First-principles data

We ran r²SCAN+rVV10 with HSE06 band edges on F-43m GaSb(110) on R-3m CsICl2(10-11) and found that its valence band offset ΔEv (positive if lower in the substrate) is 2.61 eV and its conduction band offset ΔEc (positive if lower in the substrate) is 0.02 eV.

We ran r²SCAN+rVV10 with HSE06 band edges on KErS2(10-11)/Sb2Te3(0001) (remark: 4f levels left out) and found that its valence band offset ΔEv (positive if lower in the substrate) is -0.820 eV and its conduction band offset ΔEc (positive if lower in the substrate) is 2.17 eV.

When Ba2HfS4(001)/NiTiO3(10-14), fit 2 is calculated with r²SCAN+rVV10 with HSE06 band edges, the valence band offset ΔEv (positive if lower in the substrate) is 1.43 eV and the conduction band offset ΔEc (positive if lower in the substrate) is -1.11 eV.

We ran r²SCAN+rVV10 with HSE06 band edges on KCl(110)/AgGaTe2(110) and found that its valence band offset ΔEv (positive if lower in the substrate) is -3.66 eV and its conduction band offset ΔEc (positive if lower in the substrate) is 1.88 eV.

We ran r²SCAN+rVV10 with HSE06 band edges on P-3m1 La2O2Se(0001) on P63/mmc MoS2(0001) and found that its valence band offset ΔEv (positive if lower in the substrate) is 0.612 eV and its conduction band offset ΔEc (positive if lower in the substrate) is 2.43 eV.

We ran r²SCAN+rVV10 with HSE06 band edges on BaTiF6(01-12)/Ag2O(100) and found that its valence band offset ΔEv (positive if lower in the substrate) is -4.36 eV and its conduction band offset ΔEc (positive if lower in the substrate) is 1.25 eV.

We ran r²SCAN+rVV10 with HSE06 band edges on CaMg2Bi2(0001)/CaCd2P2(0001) and found that its valence band offset ΔEv (positive if lower in the substrate) is 0.91 eV.

When ZnSnP2(100)/GaP(100), fit 2 is calculated with r²SCAN+rVV10 with dielectric-dependent hybrid r²SCAN band edges (remark: not checked against measurements), the valence band offset ΔEv (positive if lower in the substrate) is 0.17 eV and the conduction band offset ΔEc (positive if lower in the substrate) is -0.36 eV.